## antifluorite K2PtCl6 (Fm-3m), Pt vacancy
r2SCAN+rVV10 with HSE06 band edges results
(-/2-) CTL above the VBM: 2.61 eV
(-/2-) CTL below the CBM: 0.45 eV

## Sr2Rh2Al3 intermetallic (C2/m, #12)
DFT (r2SCAN) results
plasma frequency ωp: 3.37 eV
rms band velocity at the Fermi level: 4.89 ×10⁵ m/s
figure of merit ρ0λ: 22.4 ×10⁻¹⁶ Ω m²
lowest Drude plasma frequency: 2.51 eV
largest principal plasma frequency: 4.19 eV
figure of merit ρλ along the optimal transport axis: 16.3 ×10⁻¹⁶ Ω m²

## Ti2Ag3 intermetallic (Cmcm, #63)
PBEsol+DMFT results
largest long-lived d-shell local moment in the paramagnetic state: 0.735 μB
largest unscreened (instantaneous) d-shell local moment: 1.811 μB
mass enhancement factor: 1.756

## IrPTe (Pca21), temperature: 300, mass of: Te, mass: 79.0
Boltzmann equation in r2SCAN, with Te's mass set to 79 results
orientation-averaged phonon thermal conductivity at 300 K from the Boltzmann transport equation using r²SCAN and a modified mass for one element: 26.58 W/(m·K)
largest principal value of the r2SCAN BTE lattice thermal conductivity tensor at 300 K with the mass of one element artificially altered: 29.44 W/(m·K)
smallest principal component of the lattice thermal conductivity tensor at 300 K from the Boltzmann transport equation with r²SCAN and a modified mass for one element: 22.29 W/(m·K)
lattice thermal conductivity anisotropy κ_max/κ_min at 300 K with one element's mass changed (BTE, r2SCAN): 1.32
isotopically pure average lattice thermal conductivity at 300 K (r2SCAN, BTE, one element's mass changed): 27.22 W/(m·K)
mean relative phonon linewidth at 300 K (BTE, r2SCAN, one element's mass changed): 0.26 %

## dimethyltellurium diiodide (C2/c, #15)
r2SCAN+rVV10 results
44 component of the elastic stiffness tensor in Voigt notation: 4.6 GPa
55 component of the elastic stiffness tensor in Voigt notation: 9.0 GPa
66 component of the elastic stiffness tensor in Voigt notation: 5.9 GPa
15 component of the elastic stiffness tensor in Voigt notation: 2.1 GPa
25 component of the elastic stiffness tensor in Voigt notation: -2.9 GPa
35 component of the elastic stiffness tensor in Voigt notation: 5.1 GPa

## cesium europium iodide Cs2EuI4 (I4/mmm, #139)
r2SCAN+rVV10 shifted to the HSE06 gap results
ordinary refractive index at 589 nm: 1.75
refractive index along the c axis at 589 nm: 1.74

## lanthanum tin selenide La2SnSe (R-3m, #166), (10-17) surface plane
r2SCAN+rVV10 results
workfunction: 3.58 eV

## YScNiRu intermetallic (P4mm, #99)
DFT (r2SCAN) results
occupation n_4d per Y atom: 2.2
centre of gravity of the occupied Y 4d states with respect to the Fermi energy: -2.19 eV
occupation n_3d per Sc atom: 1.8
centre of gravity of the occupied Sc 3d states with respect to the Fermi energy: -2.12 eV
occupation n_3d per Ni atom: 8.9
centre of gravity of the occupied Ni 3d states with respect to the Fermi energy: -1.85 eV

## ordered Al2Hf0.5Ti0.5O5 (Amm2, #38)
DFT (r2SCAN) results
one-third of the trace of the high-frequency dielectric tensor: 3.587
mean long-wavelength refractive index: 1.894

## Pd7Cu intermetallic (Fm-3m, #225)
DFT (r2SCAN) results
root-mean-square displacement of Pd along one axis at 298 K: 0.077 Å
root-mean-square displacement of Cu along one axis at 298 K: 0.092 Å

## MnTe6O13 (R-3, #148), for T = 300 K
r2SCAN+U results
median free path ℓ of the phonons that carry heat: 27 nm
thermal-conductivity-weighted median phonon group velocity: 2.2 km s⁻¹
median phonon scattering time for heat-carrying modes: 11 ps

## sodium copper hydride Na2CuH3 (Cmce, #64), Cu-site Mg
hybrid DFT (HSE06) results
remark: further charges may be stable
(+/-) CTL above the VBM: 2.63 eV
(+/-) CTL below the CBM: 1.02 eV